crystal & symmetry & method & result \\
\hline
Y6C3SeS2 & C2/m & DFT-r2SCAN & volume of the unit cell 466.6 Å³; number of formula units Z 2 \\
Cs$_2$LiIrO$_6$ & Fm$\bar{3}$m & DFT-PBEsol & conventional cell volume (40 atoms) 594.6 Å³ \\
ZrSnO$_3$ & Amm2 & r2SCAN+rVV10 & conventional cell volume 143.8 Å³; number of atoms in the cell 10 \\
Co$_3$Fe$_2$Ni & Pmm2 & SevenNet-l3i5 (machine-learned potential) & conventional cell volume 65.62 Å³; number of atoms in the cell 6 \\